Simulation summary

1. lithium strontium phosphide LiSrP in No. 194: r2SCAN distance to the convex hull 0.0 meV/atom, cohesive energy 3.41 eV atom⁻¹, crystal density 3.13 g/cm^3
2. B3 magnesium sulphide, hole transport: PBEsol on HSE06 bands+SOC energy of the highest-frequency phonon mode 54 meV